First-principles data

DFT-r2SCAN run on NaLa(SeO4)2 (P-1) finished: ΔE_hull = 6 meV atom⁻¹, energy of cohesion = 4.42 eV atom⁻¹, mass per unit volume = 4.25 g/cm^3